Computed values

Task: estimate the PBE+D3(BJ) result for a nanosheet of WS₂ (P6₃/mmc) (1-layer-thick film).
Answer: cleavage energy Ecl 0.55 J/m2